Calculated properties

monoclinic hafnium oxide in P2₁/c was studied in r2SCAN, where its unit-cell volume equals 137.9 Å³ and its number of formula units Z equals 4.

Within PBEsol, monoclinic zirconium silicate (ZrSiO₄) in C2/c (remark: doubtful: it relaxed to a cell whose proportions differ from the given one's by over 8%) is found to have a volume of the conventional unit cell of 234.8 Å³, a number of atoms in the cell of 24 and a volume per atom of 9.782 Å³.

zincblende cadmium oxide was studied in PBEsol, where its volume of the conventional unit cell equals 130.6 Å³ and its number of atoms in the cell equals 8.

trigonal KMgInAs₂ in P3m1 was studied in HSEsol, where its unit cell volume equals 133.9 Å³, its number of atoms in the cell equals 5 and its volume per atom equals 26.79 Å³.

Within HSE06, monoclinic Ag₂In₅ in C2/m is found to have a volume of the conventional unit cell (14 atoms) of 328.2 Å³.

Within MACE-MPA-0 (machine-learned potential), orthorhombic Rh₄PdNi in Amm2 is found to have a unit-cell volume of 166.5 Å³, a number of atoms in the cell of 12 and a volume per atom of 13.87 Å³.

Within r2SCANh, orthorhombic HgZn₂S₃ in Fdd2 is found to have a cell volume V (96 atoms) of 2057 Å³.

Within PBE, hexagonal ScInO₃ in P6₃/mmc is found to have a volume of the unit cell (10 atoms) of 133.3 Å³.

trigonal Ti₂PtS₃Se₃ in P3m1 was studied in rVV10, where its cell volume V equals 191.6 Å³ and its number of atoms in the cell equals 9.

Within LAK, trigonal SrZn₂P₂ in P3̄m1 is found to have a unit cell volume of 105.9 Å³ and a number of atoms in the cell of 5.

Within PBEsol, Cu in Fm-3m is found to have a unit cell volume of 45.30 Å³ and a number of atoms in the cell of 4.

tetragonal Pd₂₉Se₄ in P4̄2m was studied in r2SCAN, where its unit cell volume equals 546.8 Å³ and its number of atoms in the cell equals 33.